According to r²SCAN, Sr6GaSi2 (space group No. 71) has a D(EF) of 0.65 per eV per atom.

At the r²SCAN level, KGaTe2 (space group No. 140) shows a G of 13 GPa and a Young modulus of 33 GPa.

At the HSE06 level, BaSrLa4Re8O24 (space group No. 6) shows an atomic volume of 13.0 Å3/atom.

At the r2SCAN+rVV10 level, CsRb2TeF (space group No. 123) shows a m* of holes parallel to the (001) plane of 0.81 m0 and a hole effective mass along c of 3.6 m0.

According to r²SCAN, Mo3As7 (space group No. 229) has a ⟨V_Bader⟩(Mo) of 14.1 Å3 and a ⟨V_Bader⟩(As) of 19.0 Å3.

According to r²SCAN, LiHF2 (space group R-3m) has a bandgap (r2SCAN, SOC not included) of 9.16 eV.

At the HSE06+D3 level, C9H7P3 (space group No. 2) shows a calculated VBM–CBM gap of 1.92 eV.

According to HSE06, a Sb-for-Te substitution (Sb_Te) in BeZn3Te4 (space group No. 121) (1 in 16) (remark: doubtful: it includes the strain energy of another functional's geometry) has a substitution energy of 1.95 eV.

According to r²SCAN, tin-119 Mössbauer spectra of BaAg4Sn6 (space group No. 187) has an average Mössbauer isomer shift (IS) referenced to CaSnO3 or SnO2 of 2.60 mm/s.

At the r²SCAN level, Zr4GaCo (space group No. 97) shows a D(E) averaged from about 0.4 eV below to about 0.4 eV above EF of 1.145 states/eV per atom, an arithmetic mean of the Voigt and Reuss shear moduli of 30.63 GPa, a polycrystalline Young's modulus (Hill) of 84.64 GPa, an isotropic Poisson ratio (VRH) of 0.382, a longitudinal wave speed cL in a polycrystal of 4.739 km/s and a polycrystalline shear wave velocity of 2.074 km/s.

At the derived from HSE06, and from the study of self-trapping (r2SCAN+rVV10, with the carrier's self-interaction removed), with any spin-orbit correction level, Sr2CuO2Cl (space group No. 166) shows a calculated band gap (including any spin-orbit correction) minus the self-trapped hole level depth of 3.11 eV.

At the r²SCAN level, Sc3NiAs2 (space group No. 62) shows a G of 61 GPa and a Young modulus of 152 GPa.

At the r2SCAN+rVV10 level, a bilayer with GeBi2Te4 on top of tin monosulfide shows an adhesion energy of 18.44 meV/Å², a separation between the two sheets of 3.366 angstrom and an interface dipole of 0.076 eV.

At the r²SCAN level, CaScPdPt (space group No. 216) shows an absorption cross section per unit volume of a small sphere in water from 400 to 700 nm of 33 μm²/μm³ and an absorption cross section per unit volume of a small sphere in water from 700 to 1350 nm of 5.4 μm²/μm³.

According to PBE0, corundum-type Mg4Nb2O9 has a total (electronic + ionic) dielectric constant of 13.3. Measurements on Mg4Nb2O9 (P-3c1) find a static permittivity of 11 (ceramic, at microwave frequency).

According to r2SCAN+rVV10, Co(BrO4)2·6H2O (space group P-3m1) has a number of electrons in occupied 3d states per Co atom of 7.2, a Co 3d-band center vs. VBM (occupied states) of -1.61 eV, a number of electrons in occupied 1s states per H atom of 0.3, a H 1s-band center vs. VBM (occupied states) of -8.89 eV, a number of electrons in occupied 4p states per Br atom of 1.7 and a Br 4p-band center vs. VBM (occupied states) of -8.88 eV.

At the PBEsol level, TaTi2W3 (space group No. 123) shows a lowest zone-centre optic mode frequency (negative when imaginary) of 61.12 cm⁻¹.

According to r2SCAN+rVV10, TlNpCl5 (space group No. 15) has an energy above hull (E_hull) of 44 meV/atom, a cohesive energy of 3.88 eV atom⁻¹, a density of 4.95 g/cc and an energy of formation including the spin-orbit interaction of -1.871 eV atom⁻¹.

According to r²SCAN, ZnGe(PO4)2 (space group C2/m) (at 300 K) has a LTC along the b-axis of 5.1 W m⁻¹ K⁻¹.

According to SevenNet-0 (machine-learned potential), a NpCl4(110) slab (space group No. 141) (17.4 Å film) has a specific surface energy of 0.06 J m-2.

At the r²SCAN level, TaFe2P2 (space group No. 164) shows a formation energy from the elements of -0.45 eV atom⁻¹.

At the r2SCAN+rVV10 level, MgZnGaSbN4 (space group Pc) shows a formation energy from the elements of -0.42 eV atom⁻¹.

At the r2SCAN+rVV10 level, Na2Ga2Te3Se (space group No. 5) shows an energy above hull (E_hull) of 20 meV/atom, a cohesive energy of 3.08 eV atom⁻¹, a density of 4.35 g/cc and an energy of formation including the spin-orbit interaction of -0.756 eV atom⁻¹.

At the HSE06 level, Ba3PbTe4 (space group No. 47) shows a calculated minimum direct band gap of 2.20 eV, a calculated band-gap energy (incl. SOC) of 1.61 eV and a calculated spin-orbit-corrected direct band-gap energy of 1.81 eV.